Calculated properties

Calculations on Zn$_{2}$Ca$_{3}$Ge$_{2}$ (C2/m, no. 12) with r²SCAN yield a resistivity–mean free path product along the worst axis of 71.0 ×10⁻¹⁶ Ω m².

Calculations on rubidium telluride (P6$_{3}$/mmc, no. 194) with r²SCAN+rVV10 yield a 11 component of the elastic stiffness tensor in Voigt notation of 32.0 GPa, a 12 component of the elastic stiffness tensor in Voigt notation of 20.8 GPa, a 13 component of the elastic stiffness tensor in Voigt notation of 5.4 GPa, a 33 component of the elastic stiffness tensor in Voigt notation of 24.5 GPa and a 44 component of the elastic stiffness tensor in Voigt notation of 8.9 GPa.

With r²SCAN, we obtain for V$_{5}$Ti (C2/m, no. 12) a density of states at the Fermi energy of 0.89 per eV per atom.

With SevenNet-l3i5 (machine-learned potential), we obtain for MnP (Cmcm) (remark: doubtful: it relaxed to a cell whose proportions differ from the given one's by over 8%) a lowest optical-branch frequency at the BZ center (negative for an imaginary mode) of 157.4 1/cm.

Calculations on ZnBa$_{2}$P$_{2}$ (Cmc2$_{1}$, no. 36) with r²SCAN+rVV10 yield a distance to the convex hull of 31 meV/atom, a cohesive energy per atom of 3.73 eV atom⁻¹ and a calculated density of 4.52 g/cc.

Calculations on the (11-23) surface of ordered Ga$_{0.2}$Al$_{0.8}$Sb (R3m, no. 160) with r²SCAN+rVV10 yield a specific surface energy of 0.84 J/m^2.

Calculations on Pd$_{4}$Mg$_{3}$Sr$_{2}$ (Cmce, no. 64) with r²SCAN yield a C$_{abs}$/V of a small sphere in water (400–700 nm) of 28 μm²/μm³ and a C$_{abs}$/V of a small sphere in water (700–1350 nm) of 5.3 μm²/μm³.

With r²SCAN+U + spin-orbit coupling, we obtain for conduction electrons in TiGeO$_{3}$ (I4/m, no. 87) a Seebeck coefficient α for a doping density of 1e+18/cm³ at 900 K of -656 μV K⁻¹, a Seebeck coefficient α for a doping density of 1e+19/cm³ at 900 K of -458 μV K⁻¹, a Seebeck coefficient α for a doping density of 1e+20/cm³ at 900 K of -262 μV K⁻¹ and a Seebeck coefficient α for a doping density of 1e+21/cm³ at 900 K of -76 μV K⁻¹.

Calculations on Pt$_{3}$Ho (Pm-3m, no. 221) with r²SCAN yield a free-carrier plasma frequency of 4.98 eV, a v$_{F}$,rms of 4.67 ×10⁵ m/s and an interconnect figure of merit ρλ of 10.7 ×10⁻¹⁶ Ω m².

Calculations on Sn$_{3}$Se (Pmm2, no. 25) with r²SCAN+rVV10 yield an optical dielectric constant (real part, 633 nm) of -3.7 and an imaginary relative permittivity (2nk) at 633 nm of 28.

With r²SCAN+rVV10, we obtain for Ca(H$_{2}$PO$_{4}$)$_{2}$·H$_{2}$O (P-1, no. 2) a 45 component of the elastic stiffness tensor in Voigt notation of -3.6 GPa, a 46 component of the elastic stiffness tensor in Voigt notation of 3.3 GPa and a 56 component of the elastic stiffness tensor in Voigt notation of -5.7 GPa.

With r²SCAN, we obtain for GaTi$_{2}$ZrC (P4/mmm, no. 123) a bulk modulus B$_{0}$ of 152 GPa.

Calculations on TiCr$_{2}$CsO$_{8}$ (C2/m, no. 12) with r²SCAN yield a mean combined spin moment of each Cr atom and the polarization it induces of 0.50 μB.

With r²SCAN, we obtain for Ga$_{3}$La$_{10}$Sb$_{3}$ (P-62m, no. 189) a total magnetic moment per atom of 0.34 μ_B/atom.

With r²SCAN+rVV10, we obtain for Au$_{3}$YCa$_{2}$ (Cmcm, no. 63) a calculated density of 8.67 g/cc, an energy above the convex hull of competing phases of 19 meV/atom, a cohesive energy per atom of 4.21 eV atom⁻¹ and an electronic density of states at the Fermi level N(E$_{F}$) of 0.56 per eV per atom.

Calculations on C$_{9}$H$_{7}$BrN$_{2}$O$_{4}$ (P2$_{1}$, no. 4) with r²SCAN+rVV10 shifted to the HSE06 gap yield a RI at 589 nm (vibration direction 24° from a) of 1.63, a refractive index n$_{b}$ at 589 nm of 1.83 and a n at 589 nm along the indicatrix axis 23° from the crystallographic c axis of 1.97.

Calculations on Pu$_{3}$NpK$_{3}$Se$_{8}$ (R-3m, no. 166) with r²SCAN+rVV10 yield a N$_{v}$ at 300 K of 4.5e+19 cm^-3, a valence-band separation E$_{v1}$ − E$_{v2}$ within the VBM spin channel of 0.02 eV and an energy separation between the spin-up and spin-down valence-band maxima of 1.33 eV.

With r²SCAN+rVV10, we obtain for AuLa$_{3}$Te$_{2}$ (C2/m, no. 12) a free-carrier plasma frequency of 1.79 eV, a v$_{F}$,rms of 2.10 ×10⁵ m/s, an interconnect figure of merit ρλ of 34.6 ×10⁻¹⁶ Ω m², a lowest free-carrier plasma energy of 1.36 eV, an ω$_{p}$,max of 2.04 eV and a ρλ product along the best axis of 27.3 ×10⁻¹⁶ Ω m².

Calculations on La4IrAg3 (P4/mmm) with r²SCAN yield an average volume of lanthanum atoms by Bader partitioning of 23.5 Å^3, an average volume of iridium atoms by Bader partitioning of 28.8 Å^3 and an average volume of silver atoms by Bader partitioning of 29.6 Å^3.

Calculations on Pm$_{2}$Br$_{5}$ (P2$_{1}$/m, no. 11) with HSE06 (remark: 4f levels left out) yield a calculated band gap E$_{g}$ of 0.92 eV.

With r²SCAN+rVV10, we obtain for C$_{11}$H$_{7}$O$_{3}$Re (P-1, no. 2) a zz component of the Re electric-field-gradient tensor in its principal axis system of 12.2 ×10²¹ V/m², an asymmetry parameter of the electric field gradient at Re of 0.27, a modulus of the rhenium nuclear quadrupole coupling e²Qq/h of 574 MHz and a highest-frequency Re NQR line of 170 MHz.

Calculations on Hf$_{2}$PaSe$_{6}$ (C2/m, no. 12) with r²SCAN+rVV10 yield a DOS at E$_{F}$ with SOC of 0.36 per eV per atom.

With PET-OMat-S (machine-learned potential), we obtain for Nb$_{3}$TaAsP$_{3}$ (C2, no. 5) a formation energy of -0.87 eV atom⁻¹.

With HSE06, we obtain for SmSI (R-3m, no. 166) (remark: 4f levels left out) a calculated band gap E$_{g}$ of 3.29 eV.